DFT results

Formula; Symmetry; Theory; Remark; Result
MgPb3S3Se; R3m; r²SCAN; -; "unit cell volume (hexagonal axes, Z = 3) 599.9 Å³; volume per atom 24.99 Å³"
Ca5Mn11BeZnP12; P1; r²SCAN; -; "unit cell volume 571.2 Å³; number of formula units Z 1"
Cl4Fr2Ge; I4/mmm; BLYP+SOC; -; unit cell volume (14 atoms) 550.2 Å³
Sc10In3Sb3; P-62m; r²SCAN; -; "unit cell volume 373.4 Å³; number of formula units Z 1; volume per atom 23.34 Å³"
F5MgMn; C2/c; r2SCAN+U; -; "unit cell volume 339.9 Å³; number of atoms in the cell 28"
MoS2Te2W; Cm; PET-OMat-S+D3(BJ) (machine-learned potential); -; "unit cell volume 256.6 Å³; number of formula units Z 2; volume per atom 21.39 Å³"
Hf5TaRh4; P4/mmm; r²SCAN; -; "unit cell volume 177.2 Å³; number of formula units Z 1; volume per atom 17.72 Å³"
SeTe2Zn3; I-4m2; PET-MAD-S 1.6+D3(BJ) (machine-learned potential); -; unit cell volume (12 atoms) 312.3 Å³
GeO6Si2Zn; R3; SevenNet-l3i5 (machine-learned potential); doubtful: it relaxed to a cell whose proportions differ from the given one's by over 8%; unit cell volume (hexagonal axes, Z = 3) 437.3 Å³
Al3C3Ti; P6_3/mmc; r²SCAN; -; "unit cell volume 152.9 Å³; number of formula units Z 2"
gallium niobate (GaNbO4); I-4m2; r²SCAN; -; "unit cell volume 145.5 Å³; number of formula units Z 2"
Br6PbRb2; I4/m; r²SCAN; -; "unit cell volume 642.4 Å³; number of formula units Z 2"